Computed values

| crystal | space group | method | remark | net moment per formula unit [μB] |
|---|---|---|---|---|
| FrLiMnSe2 | I-4m2 | r2SCAN+rVV10 | - | 0.00 |
| Hf3VO8 | P-4m2 | optB88-vdW | another spin order may be lower | 1.00 |
| Pb2Mo3O8 | R3m | DFT-r2SCAN | - | 0.00 |
| ScHfN | P3m1 | DFT-PBEsol | - | 0.00 |
| La2Ir3Ge | R-3m | DFT-r2SCAN | - | 0.00 |
| SrCa2ThS4 | P63/mmc | r2SCAN+rVV10 | - | 0.00 |
| Ca4Ti3O10 | I4/mmm | DFT-PBE | - | 0.00 |
| Na3MoCl6 | P-31c | r2SCAN+U+rVV10 | the magnetic order is undecided | 3.0 |